First-principles data

r2SCAN+rVV10 predicts that the (10-3) surface of C14H10Li2O6 (P21/c) (ending in H (out of C2H2O) over H (out of C2H2), C (out of C2H2O4), half a plane of C2H2, C, O (out of C2H2O), LiC, C2H2 (out of C2H2O), C4H4O4 (out of C6H6O4), C, C2HO (out of C2H2O) and LiC, from the bulk band edges) has an E_vac − E_VBM of 5.2 eV.
r2SCAN+rVV10 predicts that BaMnP2S8(11-20) surface (P-3, No. 147) (t_film = 8.7 Å) (remark: doubtful: the cell isn't fully relaxed) has an E_vac − E_VBM of 5.9 eV.
DFT (r2SCAN) gives BeAl2SiN4(010) surface (Pc, No. 7) an E_vac − E_VBM of 5.8 eV.
DFT (r2SCAN) gives double perovskite LiLa2ReO6(001) surface (outermost layer 2 O, subsurface LiRe, from the bulk band edges) an E_vac − E_VBM of 5.3 eV.
hybrid DFT (HSE06) predicts that Sr2FeUO6(010) surface (P21/c, No. 14) (outermost layer O, subsurface O, from the bulk band edges) has an E_vac − E_VBM of 5.0 eV.
DFT (r2SCAN) gives the (11-20) surface of AcScTeO6 (P312) (8.0 Å film) an E_vac − E_VBM of 6.8 eV.
r2SCAN+rVV10 gives the (100) surface of Rb2CdPb (Cmcm) an E_vac − E_VBM of 1.9 eV.
hybrid DFT (HSE06) predicts that the (110) surface of Cu2In2Te3S (C2) (ending in Cu over Te, from the bulk band edges) has an E_vac − E_VBM of 5.4 eV.
r2SCAN+rVV10 gives ZnBe4Te5(120) surface (I-4, No. 82) an E_vac − E_VBM of 5.5 eV.
r2SCAN+U predicts that NiPdO3(0001) surface (R-3, No. 148) (outermost layer Ni, subsurface 3 O, from the bulk band edges) has an E_vac − E_VBM of 5.9 eV.
r2SCAN+rVV10 gives Cu2CdGeTe2S2(100) surface (C2, No. 5) an E_vac − E_VBM of 4.9 eV.
hybrid DFT (HSE06) gives Ba3SrCa2Te6(11-2) surface (C2/m, No. 12) (outermost layer Ba3SrCa2Te6, subsurface Ba3SrCa2Te6, from the bulk band edges) an E_vac − E_VBM of 4.8 eV.
r2SCAN+U predicts that WOF3(001) surface (P212121, No. 19) (outermost layer half a layer of F, subsurface W, OF, OF, W, 4 F and W, from the bulk band edges) has an E_vac − E_VBM of 7.7 eV.
DFT (r2SCAN) predicts that Bi2Si3O9(10-10) surface (P63/m, No. 176) (outermost layer 2 O, subsurface Bi2O2, Si, O, Si, O and 2 O, from the bulk band edges) has an E_vac − E_VBM of 7.8 eV.
DFT (r2SCAN) predicts that the (100) surface of potassium pentafluoroaluminate (K2AlF5) (P4/mmm, No. 123) has an E_vac − E_VBM of 6.1 eV.
r2SCAN+rVV10 predicts that CsLiZnO2(001) surface (I-4m2, No. 119) has an E_vac − E_VBM of 1.9 eV.
DFT (r2SCAN) predicts that ZnBeSe2(001) surface (P-4m2, No. 115) (outermost layer half a layer of Zn, subsurface Se, from the bulk band edges) has an E_vac − E_VBM of 5.4 eV.
hybrid DFT (HSE06) predicts that delafossite YbAgO2(01-12) surface (outermost layer O, subsurface YbAg, from the bulk band edges) has an E_vac − E_VBM of 6.0 eV.
r2SCAN+rVV10 predicts that Sr5CaSe6(131) surface (C2/m, No. 12) (outermost layer Sr5CaSe6, subsurface Sr5CaSe6, from the bulk band edges) has an E_vac − E_VBM of 4.8 eV.
DFT (r2SCAN) predicts that InGaN2(11-20) surface (R3m, No. 160) has an E_vac − E_VBM of 5.3 eV.
DFT-LDA gives Cs2HgClBr3(100) surface (Immm, No. 71) (t_film = 5.4 Å) an E_vac − E_VBM of 5.7 eV.
hybrid DFT (HSE06) gives the (001) surface of K4ThMo4O16 (I41/a) (ending in 2 O over 2 O and 4 O, from the bulk band edges) an E_vac − E_VBM of 8.4 eV.
DFT (r2SCAN) gives Sr3AlHO4(100) surface (I4/mcm, No. 140) (outermost layer Sr, subsurface 2 O, from the bulk band edges) (remark: The ionisation energy lies outside the usual range, so it may be wrong; The electron affinity lies outside the usual range, so it may be wrong) an E_vac − E_VBM of 1.5 eV.
DFT (r2SCAN) gives TlMnVCl6(11-20) surface (P312, No. 149) (t_film = 9.5 Å) an E_vac − E_VBM of 6.2 eV.
r2SCAN+rVV10 gives RuPS(100) surface (P21/c, No. 14) an E_vac − E_VBM of 5.5 eV.
hybrid DFT (HSE06) predicts that C8H12CoN2O4S(100) surface (Pmc21, No. 26) (outermost layer H, subsurface N, from the bulk band edges) has an E_vac − E_VBM of 6.8 eV.
r2SCAN+rVV10 gives Ba2GeS4(101) surface (Pnma, No. 62) (outermost layer 2 S, subsurface Ba, S and Ge, from the bulk band edges) an E_vac − E_VBM of 5.1 eV.
DFT (r2SCAN) gives Cd3Zn2S2Te3(11-20) surface (R3m, No. 160) (t_film = 8.5 Å) an E_vac − E_VBM of 5.7 eV.
r2SCAN+rVV10 predicts that Sr2ZnSbN(10-1) surface (P21/m, No. 11) (outermost layer Sb, subsurface Sr, from the bulk band edges) has an E_vac − E_VBM of 3.6 eV.
DFT (r2SCAN) gives the (001) surface of MnTiVSe2S2 (Cm) (ending in Se over V, from the bulk band edges) an E_vac − E_VBM of 5.5 eV.
r2SCAN+U predicts that Y2CuFeO6(10-1) surface (P21/c, No. 14) (outermost layer 2 O, subsurface O, from the bulk band edges) has an E_vac − E_VBM of 5.8 eV.
DFT (r2SCAN) predicts that normal spinel magnesium orthostannate(110) surface has an E_vac − E_VBM of 5.9 eV.